Simulation summary

LiAgBr2 (No. 156) by r2SCAN+rVV10 → unit-cell volume (4 atoms) 108.0 Å³
ZnMnTe2 (No. 47) by MACE-MPA-0 (machine-learned potential) → unit-cell volume 96.56 Å³, number of atoms in the cell 4, volume per atom 24.14 Å³